First-principles data

Within r2SCAN, rhombohedral Ba₂Pd₂Zn₁₅ (R3̄m) is found to have an ω_p of 3.61 eV, a Fermi velocity v_F (rms) of 5.35 ×10⁵ m/s, a resistivity–mean free path product (ρλ) of 21.9 ×10⁻¹⁶ Ω m², a lowest plasma frequency ω_p of 2.97 eV, a maximum plasma frequency of 4.64 eV and a resistivity × MFP along the best axis of 14.4 ×10⁻¹⁶ Ω m².